DFT results

| Compound | Space group | Theory | Colour CIELAB (L*) | Colour CIELAB (a*) | Colour CIELAB (b*) | Colour CIELAB (C*) |
|---|---|---|---|---|---|---|
| CaRh2Ga3 | P6/mmm | DFT (r2SCAN) | 79 | 3 | 12 | 12 |
| tetragonal Ca-Zn-In compound Ca$_{3}$ZnIn$_{12}$ | P4/mmm | DFT (r2SCAN) | 94 | 0.00 | 2 | 2 |
| Nb5Au2 | I4/mmm | DFT (r2SCAN) | 80 | -1 | 2 | 2 |
| orthorhombic TiNiB (titanium nickel boride) | Cmcm | DFT (r2SCAN) | 78 | -2 | 0.00 | 2 |
| hexagonal Ca-Ni-Zn compound CaNiZn | P6$_{3}$/mmc | DFT (r2SCAN) | 82 | 1 | 1 | 1 |
| hexagonal Ca-In compound Ca$_{3}$In | P6$_{3}$/mmc | DFT (r2SCAN) | 80 | -3 | 8 | 9 |
| orthorhombic Y-Al-Sn compound Y$_{2}$Al$_{3}$Sn | Pmm2 | DFT (r2SCAN) | 79 | 2 | 5 | 5 |
| hexagonal Mg-Ni-Sn compound MgNi$_{6}$Sn$_{6}$ | P6/mmm | DFT (r2SCAN) | 76 | 3 | 2 | 4 |
| rhombohedral LaYGeSe | R3m | r2SCAN+rVV10 | 63 | 1 | -2 | 2 |
| cubic Mg$_{6}$CrS$_{8}$ (magnesium chromium sulfide) | Fm$\bar{3}$m | DFT (r2SCAN) | 43 | 1 | -10 | 10 |
| monoclinic Mg-Pd-Pt compound MgPdPt$_{4}$ | P2$_{1}$/m | DFT (r2SCAN) | 85 | 1 | 6 | 6 |
| tetragonal Ti-Mn-Ir compound TiMnIr$_{2}$ | P4/mmm | DFT (r2SCAN) | 81 | -1 | -1 | 1 |
| orthorhombic Ba-Ga-Sn compound Ba$_{2}$GaSn$_{3}$ | Pmm2 | DFT (r2SCAN) | 73 | 1 | 4 | 4 |
| CuAg5 | Cm | DFT (r2SCAN) | 92 | 3 | 10 | 10 |
| rhombohedral KAmSe$_{2}$ (potassium americium selenide) | R$\bar{3}$m | r2SCAN+rVV10 | 55 | -6 | 10 | 12 |
| orthorhombic La-Mg-Pd-Ga compound LaMgPdGa$_{2}$ | Imm2 | DFT (r2SCAN) | 79 | 2 | 4 | 4 |